First-principles data

We ran r²SCAN+SOC on holes in orthorhombic SrAl4O7 in No. 31 (remark: The holes are so heavy that they may hop rather than move in bands, which the calculation assumes) and found that its thermopower S with 1e+18 carriers/cm³ at 900 K is 852 uV/K, its thermopower S with 1e+19 carriers/cm³ at 900 K is 654 uV/K, its thermopower S with 1e+20 carriers/cm³ at 900 K is 455 uV/K and its thermopower S with 1e+21 carriers/cm³ at 900 K is 258 uV/K.

When lithium replacing gallium in tetragonal LaRu2Ga2B in No. 123 (1/8 substitution) is calculated with TM, the density of states within about 0.4 eV of the Fermi energy is 0.416 states/eV per atom.

When monoclinic Ca2Pt6As in No. 12 is calculated with r2SCAN, the Fermi-level density of states is 0.47 per eV per atom.

When FeIr2 in Cm is calculated with r2SCAN (remark: metallic, and in good metals electrons carry most of the heat), the B/G is 2.00, the longitudinal wave speed cL is 5.20 km/s, the shear wave velocity is 2.85 km/s, the average speed of sound is 3.17 km/s, the θD is 396 K and the theoretical minimum κL is 1.1 W/mK.

When fluorine replacing oxygen in triclinic Li8Ta2O9 in No. 2 (Wyckoff site 2i, x = 0.02, y = 0.35, z = 0.86) is calculated with r²SCAN with HSE06 band edges (remark: further charges may be stable), the transition level ε(+/0) measured from the VBM is 4.58 eV and the transition level ε(+/0) measured down from the CBM is 0.99 eV.

We ran HSE06 on the tin vacancy in rutile SnO2 in No. 136 and found that its ZPL position for electron capture by a center of charge +1 is 1.68 eV, its Franck-Condon shift dFC for capture of an electron by a center of charge +1 is 1.26 eV, its mean phonon energy of the q → q − 1 electron-capture transition with q = +1 is 49 meV, its lower bound on the HR factor for electron capture at charge +1 is 25.6 and its classical electron capture barrier ΔEb (initial charge +1) is 0.03 eV.

When tetragonal Ru5Rh4 in No. 139 is calculated with r2SCAN, the absorption cross section per unit volume of a small sphere in water from 400 to 700 nm is 5.8 μm²/μm³ and the absorption cross section per unit volume of a small sphere in water from 700 to 1350 nm is 1.5 μm²/μm³.

We ran r2SCAN on amorphous SiO2/HfO2 with an oxide layer of 50% Li and 50% Nd (remark: a learned potential made the glass) and found that its shift in threshold voltage is -0.791 V, its change in thickness on adding the layer is 1.77 Å and its relative energy per cation (crystalline oxide = 0) is -0.559 eV.

When tetragonal Hf3ZrO8 in No. 121 is calculated with r2SCAN, the r2SCAN band gap without spin-orbit coupling is 5.04 eV.

When monoclinic Na2MnTi2Se6 in No. 12 is calculated with HSE06, the calculated Eg (direct) is 1.02 eV.

When Ni on In's site in amorphous In2O3 (mean over sites) is calculated with HSE06 (remark: this method missed its lab check; a learned potential made the glass), the vertical charge transition level above the VBM, charge +1 to 0 is 2.03 eV, the vertical charge transition level above the VBM, charge -1 to 0 is 0.31 eV and the energy separation from the vertical -1 → 0 level up to the conduction band edge is 1.81 eV.

We ran r²SCAN+rVV10 on glassy 40PbO–60TeO2 (mol%) (remark: a learned potential made the glass) and found that its mass density ρm is 6.663 g cm⁻³, its elastic modulus is 30.181 GPa, its mean cationic coordination number ⟨CN⟩ is 4.574, its bond length (mean) is 2.238 Å and its energy of formation is -1.199 eV atom⁻¹.

We ran r²SCAN+rVV10 on Al and Cd on each other's sites in rhombohedral CdAl4Sb4S in No. 160 (charge: 0) and found that its ΔE for site exchange of a nearby atom pair is 0.69 eV.

When the 189Os Mössbauer spectrum of OsClF3 in P-1 is calculated with r²SCAN+rVV10, the Os isomer shift relative to a ¹⁸⁹Ir source is -1.05 mm/s.

When ilmenite-type ZnTiO3 is calculated with RPA on RPBE's orbitals, for r²SCAN's lowest face, the RPA surface energy is 0.67 J m-2.

When Ti6Pd5Sn in Cmmm is calculated with r2SCAN, the dNN(Ti–Pd) is 2.73 Å, the first-neighbor distance r(Pd–Pd) is 2.82 Å and the dNN(Pd–Sn) is 2.84 Å.

When tetragonal Ga6Sn in No. 125 is calculated with r2SCAN, the spectral reflectance R(λ) at 450 nm is 88 %, the spectral reflectance R(λ) at 550 nm is 88 %, the spectral reflectance R(λ) at 633 nm is 87 % and the spectral reflectance R(λ) at 650 nm is 87 %.

We ran r2SCAN on Ti2Pd4Zn3 in C2/m and found that its bulk modulus is 160 GPa.

When rhombohedral In2Ga5As7 in No. 160 is calculated with PBE0, the calculated energy gap is 1.27 eV.

When Zr on Tm's site in LaTmO3 in Pnma is calculated with HSE06 (remark: 4f levels left out), the transition level ε(+/0) measured from the VBM is 5.40 eV, the transition level ε(+/0) measured down from the CBM is 1.05 eV, the transition level ε(0/2−) measured from the VBM is 5.55 eV, the transition level ε(0/2−) measured down from the CBM is 0.90 eV, the transition level ε(2−/3−) measured from the VBM is 5.79 eV and the transition level ε(2−/3−) measured down from the CBM is 0.65 eV.

When rhombohedral CeSnAsN in No. 166 is calculated with r²SCAN+rVV10, the E_f is -1.06 eV atom⁻¹.

We ran r2SCAN on rhombohedral Mg16ZrAl12 in No. 160 and found that its E_f is -0.05 eV atom⁻¹.

We ran r²SCAN shifted to the HSE06 gap on rocksaline MgMoN2 and found that its index of refraction at 589 nm for light polarized perpendicular to the c-axis is 3.95 and its n (E ∥ c, λ = 589 nm) is 2.81.

We ran r²SCAN+rVV10 on P63/mmc Co(0001) on Fm-3m Cs2SnCl6(111) and found that its shortest film–substrate distance is 2.38 Å and its interface dipole is 1.16 eV.